Computed values

Rb₂Np₃HfO₁₂ (R3̄m) by r²SCAN shifted to the HSE06 gap → refractive index at 589 nm (E ⊥ c) 2.06, index of refraction along c at a wavelength of 589 nm 2.04
Bi(NO3)(SeO3) (C2/c) by r²SCAN+rVV10 shifted to the HSE06 gap → index of refraction at 56° to the a-axis for a wavelength of 589 nm 1.89, n(589 nm) at 33° from c 2.04, n (E ∥ b, λ = 589 nm) 2.12
NbMoRu2Co2 (P-6m2), 1 + 1 superlattice by r2SCAN (remark: doubtful: two programs disagree under PBEsol) → real refractive index (589 nm) 5.258, k at 589 nm 5.024, k at 193 nm 2.927
Ca₂BiO₂(AsO₄) (Cmc2₁) by r²SCAN shifted to the HSE06 gap+SOC → refractive index at 589 nm for light polarized along a 1.95, n (E ∥ b, λ = 589 nm) 1.89, index of refraction along c at a wavelength of 589 nm 2.01
C₁₂H₁₄N₂OS (P1̄) by r²SCAN+rVV10 shifted to the HSE06 gap → n(589 nm) at 39° from c 1.70, index of refraction at 38° to the a-axis for a wavelength of 589 nm 1.78, refractive index at 589 nm for light polarized at 29° to b 1.98
shannonite (dilead oxycarbonate) by r²SCAN shifted to the HSE06 gap+SOC → refractive index at 589 nm for light polarized along a 2.19, n (E ∥ b, λ = 589 nm) 2.03, index of refraction along c at a wavelength of 589 nm 2.18
AgInTe₂ (silver indium telluride) (I4̄2d) by r²SCAN+rVV10 shifted to the HSE06 gap → refractive index at 589 nm (E ⊥ c) 3.58, index of refraction along c at a wavelength of 589 nm 3.55 [lab value: refractive index = 3.4 (chalcopyrite)]
CsLiHgTe2 (I-4m2) by r²SCAN+rVV10 shifted to the HSE06 gap → refractive index at 589 nm (E ⊥ c) 3.07, index of refraction along c at a wavelength of 589 nm 2.92
BaSr₂PbCl₈ (Pmmm) by r²SCAN shifted to the HSE06 gap+SOC → refractive index at 589 nm for light polarized along a 1.86, n (E ∥ b, λ = 589 nm) 1.87, index of refraction along c at a wavelength of 589 nm 1.86
Pb₃SnBr₆Cl₂ (C2/m) by r²SCAN+rVV10 shifted to the HSE06 gap → index of refraction at 45° to the a-axis for a wavelength of 589 nm 2.27, n(589 nm) at 41° from c 2.37, n (E ∥ b, λ = 589 nm) 2.38
SrCeV₂O₈ (I4̄m2) by r²SCAN shifted to the HSE06 gap → refractive index at 589 nm (E ⊥ c) 2.18, index of refraction along c at a wavelength of 589 nm 2.41
Mg₂ScNbN₄ (P2/m) by r²SCAN shifted to the HSE06 gap → index of refraction at 30° to the a-axis for a wavelength of 589 nm 2.97, n(589 nm) at 10° from c 3.33, n (E ∥ b, λ = 589 nm) 3.40